First-principles data

NiB (I41/amd); GGA-PBE; magnetic moment 0.0 μB/atom
Ac3Sn (Pm-3m); anisotropic Eliashberg theory in PBEsol; superconducting temperature by anisotropic Eliashberg theory 2.8 K
zinc beryllium sulfide ZnBe4S5 (P21); derived from HSE06 and from r2SCAN's bands fitted to HSE06's (with spin-orbit coupling); calculated band gap with spin-orbit coupling 4.76 eV
Sb2SeTe2 (Pm), freestanding sheet, 2-layer-thick film; PBE+D3(BJ); cleavage energy 0.5 J/m2